| formula | space group | method | remark | result |
|---|---|---|---|---|
| magnesium cadmium zinc selenide (MgCdZnSe$_3$) | P1, #1 | MACE-MPA-0+D3(BJ) (machine-learned potential) | - | volume of the conventional unit cell (12 atoms) 309.2 Å³ |
| rutile titania | P4$_2$/mnm, #136 | rigid-ion Morse (force field) | - | volume of the conventional unit cell 62.80 Å³; number of atoms in the cell 6; volume per atom 10.47 Å³ |
| Al$_2$Pt intermetallic | P4/mmm, #123 | MACE-MPA-0 (machine-learned potential) | doubtful: it relaxed to a cell whose proportions differ from the given one's by over 8% | volume of the conventional unit cell 52.85 Å³; number of formula units Z 1 |
| lead zirconium titanium oxide (Pb$_3$ZrTi$_2$O$_9$) | Cm, #8 | MACE-MPA-0+D3(BJ) (machine-learned potential) | - | volume of the conventional unit cell (Z = 2) 406.2 Å³ |
| Rh4AuMg3 | Cmmm | PBEsol | - | volume of the conventional unit cell (16 atoms) 236.6 Å³ |
| lead bismuth telluride (Pb$_3$BiTe$_2$) | P$\bar{3}$m1, #164 | r2SCAN+rVV10 | - | volume of the conventional unit cell 202.6 Å³; number of atoms in the cell 6; volume per atom 33.76 Å³ |
| nickel gallium antimonide (NiGa$_2$Sb$_3$) | Imm2, #44 | r2SCAN+rVV10 | - | volume of the conventional unit cell 315.4 Å³; number of formula units Z 2 |
| hafnium tantalum carbide (HfTa$_2$C$_3$) | P$\bar{3}$m1, #164 | MACE-MPA-0 (machine-learned potential) | - | volume of the conventional unit cell 138.3 Å³; number of atoms in the cell 12 |
| TaTiNb$_5$Pd intermetallic | Immm, #71 | r2SCAN | - | volume of the conventional unit cell (Z = 2) 277.1 Å³ |
| lead zirconium selenide (PbZrSe$_3$) | R3m, #160 | rev-vdW-DF2 | - | volume of the conventional unit cell (hexagonal axes) 408.1 Å³; number of formula units Z 3 |
| Zn3InScO6 | R3m | r2SCAN | - | volume of the conventional unit cell (hexagonal axes, 33 atoms) 414.6 Å³ |
| MgScAlO4 | P21/m | r2SCAN+rVV10 | - | volume of the conventional unit cell (Z = 2) 150.1 Å³; volume per atom 10.72 Å³ |
| CuAu-I ordered InGaAs2 | P-4m2 | RPBE | - | volume of the conventional unit cell 109.9 Å³; number of formula units Z 1 |
| Zr$_2$Li$_3$Ga intermetallic | Fmmm, #69 | PBEsol | - | volume of the conventional unit cell 826.9 Å³; number of formula units Z 8 |
| ScPt2B | P6222 | r2SCAN | - | volume of the conventional unit cell (Z = 3) 180.7 Å³ |
| Ta5NbSi2 | P-4m2 | AM05 | - | volume of the conventional unit cell 129.8 Å³; number of atoms in the cell 8 |